Computed values

monoclinic cesium lithium neptunium sulfide Cs2Li2NpS4 (C2/m, No. 12) was studied in r2SCAN+rVV10, where its shear modulus μ equals 21.0 GPa, its modulus of elasticity in tension equals 52.8 GPa, its Poisson's ratio equals 0.26, its ρ_calc equals 4.62 g/cm³, its inverse volume compressibility equals 36.4 GPa and its universal anisotropy equals 0.50.

tetragonal chromium nickel silicide CrNi9Si2 (P4/mmm, No. 123) was studied in DFT-r2SCAN, where its shear modulus μ equals 106 GPa, its modulus of elasticity in tension equals 274 GPa, its Poisson's ratio equals 0.30, its ρ_calc equals 8.33 g/cm³, its inverse volume compressibility equals 226 GPa and its universal anisotropy equals 0.81.

Within DFT-r2SCAN, tetragonal chromium aluminum silicide Cr4AlSi (P4/mmm, No. 123) is found to have a mean Cr Bader volume of 12.5 Å^3, a mean Al Bader volume of 11.2 Å^3 and a mean Si Bader volume of 14.2 Å^3.

Within DFT-r2SCAN, monoclinic Fe-Pd-Au compound Fe2Pd2Au (C2/m, No. 12) is found to have a shear modulus μ of 47.7 GPa, a modulus of elasticity in tension of 131 GPa, a Poisson's ratio of 0.37, a ρ_calc of 11.9 g/cm³, an inverse volume compressibility of 169 GPa and a universal anisotropy of 4.2.

Within MS-B86bl, triclinic ReSeTe (P-1, No. 2) (remark: doubtful: it includes the strain energy of another functional's geometry) is found to have a formation energy from the elements of -0.20 eV per atom.

Within r2SCAN+rVV10, Zr2VFe3 (R-3m) (at 12 GPa) (remark: doubtful) is found to have a magnetic moment per atom of 0.59 μ_B/atom.

orthorhombic Ba-Pb compound BaPb2 (Pnma, No. 62) was studied in DFT-r2SCAN (remark: doubtful: the gap is so narrow that the bands may be crossed or inverted), where its calculated minimum vertical band gap equals 0.281 eV.

Within DFT-r2SCAN, monoclinic sodium lanthanum rhodium oxide NaLa2RhO6 (P21/c, No. 14) is found to have a valence band edge splitting ΔE_v between spin channels of 0.36 eV and an energy of the other spin channel's band edge above the conduction band minimum of 2.57 eV.

Within DFT-r2SCAN, the (10-12) hexagonal lithium tantalum oxide LiTaO2 surface (P63/mmc, No. 194) (O termination above Ta, from the bulk band edges) is found to have a surface EA of 2.36 eV.

Within DFT-r2SCAN, tetragonal sodium lithium potassium iodide NaLi2KI4 (I-42m, No. 121) (remark: without LO-TO splitting) is found to have a highest phonon wavenumber at q = 0 (without LO–TO splitting) of 262 1/cm.

orthorhombic magnesium nickel gallium oxide MgNiGaO4 (Imma, No. 74) (+1% (100) biaxial strain, out-of-plane dimension fixed) was studied in DFT-r2SCAN, where its mean nearest-neighbor separation equals 1.905 Å, its minimum first-shell coordination distance d_min of Mg equals 2.039 Å and its distance from magnesium to the furthest atom in its first coordination sphere equals 2.051 Å.

cubic Fe-Pt-Al compound FePtAl2 (Fm-3m, No. 225) was studied in DFT-r2SCAN, where its formation energy from the elements equals -0.69 eV per atom.

monoclinic bismuth ruthenium oxide BiRuO4 (P21, No. 4) was studied in DFT-r2SCAN, where its magnetic moment per atom equals 0.00 μ_B/atom.

tetragonal Sc-Ga compound Sc2Ga (I4/mmm, No. 139) was studied in DFT-PBEsol, where its formation energy from the elements equals -0.44 eV per atom.

Electron carriers in tetragonal Li2(BF4)F (I41/amd, No. 141) was studied in r2SCAN + SOC, where its Seebeck coefficient at 600 K and a carrier concentration of 1e+18 cm⁻³ equals -539 μV K⁻¹, its Seebeck coefficient at 600 K and a carrier concentration of 1e+19 cm⁻³ equals -343 μV K⁻¹, its Seebeck coefficient at 600 K and a carrier concentration of 1e+20 cm⁻³ equals -159 μV K⁻¹ and its Seebeck coefficient at 600 K and a carrier concentration of 1e+21 cm⁻³ equals -44 μV K⁻¹.

trigonal cobalt platinum ruthenium oxide CoPtRuO6 (P-31c, No. 163) was studied in r2SCAN+U, where its magnitude of the Co spin magnetic moment with spin-orbit coupling equals 2.51 μB, its magnitude of the Ru spin magnetic moment with spin-orbit coupling equals 1.35 μB, its magnitude of the O spin magnetic moment with spin-orbit coupling equals 0.15 μB and its total spin moment (SOC included) equals 0.31 μB per formula unit.

tetragonal nickel chromium protactinium oxide NiCr2PaO8 (I-4m2, No. 119) was studied in r2SCAN+U, where its E_hull equals 220 meV atom⁻¹, its ρ_calc equals 5.80 g/cm³ and its formation energy with SOC equals -2.223 eV per atom.

Within r2SCAN+rVV10, PaNBr (R-3m) is found to have a bromine 4p occupation number per atom of 5.2 and an occupied Br 4p band center relative to the valence band maximum of -4.64 eV.

monoclinic Mn-Pt-Al compound MnPt3Al (C2/c, No. 15) was studied in DFT-r2SCAN, where its magnetic moment per atom equals 0.00 μ_B/atom.

Within DFT-r2SCAN, tetragonal scandium hafnium nitride Sc2HfN3 (I4/mmm, No. 139) is found to have a shear modulus μ of 184 GPa and a modulus of elasticity in tension of 439 GPa.

rhombohedral cesium mercury phosphide Cs4HgP2 (R-3m, No. 166) was studied in DFT-r2SCAN, where its volume per atom equals 45.3 A^3/atom.

Within DFT-PBEsol, the Rh(W) defect in D019 WIr3 (1/6 substitution) is found to have a density of states N(E) averaged over approximately E_F ± 0.4 eV of 0.709 states/eV per atom.

triclinic Au-Al-Sn compound Au5Al2Sn2 (P-1, No. 2) was studied in DFT-r2SCAN, where its hyperbolic window width equals 0.00 eV and its mean ε2 over 800–2500 nm (interband only, no Drude term) equals 56.

orthorhombic K3WO(SH)S3 (Pmn21, No. 31) was studied in r2SCAN+rVV10 and r2SCAN (remark: signs depend on the cell's orientation), where its piezoelectric charge constant (d15) equals 6.9 pC/N, its piezoelectric charge constant (d24) equals 0.4 pC/N, its piezoelectric charge constant (d31) equals 2.9 pC/N, its piezoelectric charge constant (d32) equals 1.2 pC/N and its piezoelectric charge constant (d33) equals -0.9 pC/N.